Calculated properties

With N12, we obtain for InNiF6 (space group R-3) an average DOS within approximately ±0.2 eV of the Fermi level of 0.519 states/eV per atom, a near-E_F spin polarization of 100 % and a largest single-site spin moment (m_max) of 0.791 μ_B.